DFT results

crystal & space group & method & result \\
\hline
BiNa2CsSe4 & I-42m & DFT (LDA) & volume of the conventional unit cell 507.5 Å³; number of formula units Z 2 \\
Ga5InO8F2 & C2/m & rev-vdW-DF2 & volume of the unit cell 730.9 Å³; number of formula units Z 4; volume per atom 11.42 Å³ \\
AuAgCs2 & Amm2 & DFT-r2SCAN & unit cell volume (Z = 2) 336.2 Å³ \\
Sn2GeSi & P-4m2 & DFT-PBEsol & unit cell volume 110.9 Å³; number of atoms in the cell 4; volume per atom 27.73 Å³ \\
Hg2SeTe & I-42d & DFT (LDA) & unit cell volume 490.8 Å³; number of atoms in the cell 16 \\
SnMo2TiSe8 & C2/m & DFT-r2SCAN & unit cell volume 562.6 Å³; number of atoms in the cell 24; volume per atom 23.44 Å³ \\
Ni2ZrLaGe2 & P-3m1 & MACE-MPA-0 (machine-learned potential) & cell volume V (6 atoms) 112.3 Å³ \\
CoCu & Pmma & DFT-PBEsol & cell volume V (4 atoms) 43.65 Å³ \\
GaAuPtMg2 & C2/c & HSEsol & volume of the unit cell (Z = 4) 356.5 Å³ \\
Ag6V2C & R-3m & DFT-r2SCAN & volume of the unit cell (hexagonal axes) 410.7 Å³; number of formula units Z 3; volume per atom 15.21 Å³ \\
HfSiC2 & R3m & DFT-PBE & cell volume (hexagonal axes, Z = 3) 158.6 Å³ \\
Mg3CdS2Se2 & Cmm2 & PET-OMat-S (machine-learned potential) & volume of the conventional unit cell 410.8 Å³; number of atoms in the cell 16 \\